Compound, Symmetry, Theory, Remark, Result
Al2BaGe2, Fmmm, r2SCAN, doubtful: it relaxed to a cell whose proportions differ from the given one's by over 8%, volume of the conventional unit cell (20 atoms) 475.6 Å³
B3NPAs, P3m1, PET-OMAD-S (machine-learned potential), -, volume of the conventional unit cell 62.23 Å³; number of formula units Z 1
PdCu7P8N16, I-4, B3LYP, -, volume of the conventional unit cell 643.8 Å³; number of atoms in the cell 64
Ir2FeNaO8, P2/c, HSE06, -, volume of the conventional unit cell (24 atoms) 278.6 Å³
Ni2AsO6, P312, r2SCAN, -, volume of the conventional unit cell 83.07 Å³; number of atoms in the cell 9
Ga4Ir2Sc, R-3m, MACE-MPA-0 (machine-learned potential), -, "volume of the conventional unit cell (hexagonal axes, 21 atoms) 346.4 Å³; volume per atom 16.50 Å³"
Cu2AgPS4, Pmn21, r2SCAN, -, volume of the conventional unit cell 294.4 Å³; number of atoms in the cell 16
FeCoCa2O6, P21/c, r2SCAN+U, -, volume of the conventional unit cell 212.4 Å³; number of formula units Z 2
In2CuCoNi2, P3m1, PBEsol, -, volume of the conventional unit cell 80.84 Å³; number of formula units Z 1
Ag3ScLa2, P4/mmm, PET-OMat-S (machine-learned potential), -, volume of the conventional unit cell 151.8 Å³; number of atoms in the cell 6
jadeite (NaAlSi2O6), C2/c, PBE, -, volume of the conventional unit cell 418.0 Å³; number of atoms in the cell 40
WTiNa2N4, I-4, r2SCAN, -, volume of the conventional unit cell (16 atoms) 235.8 Å³
Au7Ni2Sn2Sb, P-3m1, PBEsol, -, volume of the conventional unit cell 227.5 Å³; number of formula units Z 1; volume per atom 18.96 Å³
CuCo2Zr3, P4/mmm, MACE-MPA-0 (machine-learned potential), -, volume of the conventional unit cell 100.2 Å³; number of atoms in the cell 6; volume per atom 16.69 Å³
AlBNP, P3m1, vdW-DF3-opt2, -, volume of the conventional unit cell (4 atoms) 46.23 Å³; volume per atom 11.56 Å³
Pt4IrAl3, P3m1, MACE-MPA-0 (machine-learned potential), -, volume of the conventional unit cell 119.4 Å³; number of formula units Z 1; volume per atom 14.93 Å³